Sc₃SnCN (P-3m1); r2SCAN; computed band gap 0.00 eV